At the r²SCAN level, orthorhombic Th<sub>2</sub>B<sub>2</sub>C<sub>3</sub> (No. 58) shows a heat capacity at constant volume (50 K) of 25.2 J/(mol K), a heat capacity at constant volume (100 K) of 53.2 J/(mol K), a heat capacity at constant volume (200 K) of 96.6 J/(mol K), a heat capacity at constant volume (298 K) of 121.8 J/(mol K), a heat capacity at constant volume (600 K) of 154.0 J/(mol K) and a heat capacity at constant volume (1000 K) of 165.9 J/(mol K).

At the r²SCAN+U+rVV10 level, triclinic MnN<sub>4</sub>H<sub>10</sub>S<sub>2</sub>O<sub>8</sub> (No. 2) shows a heat capacity at constant volume (50 K) of 52 J/(mol K), a heat capacity at constant volume (100 K) of 125 J/(mol K), a heat capacity at constant volume (200 K) of 220 J/(mol K), a heat capacity at constant volume (298 K) of 282 J/(mol K), a heat capacity at constant volume (600 K) of 410 J/(mol K) and a heat capacity at constant volume (1000 K) of 495 J/(mol K).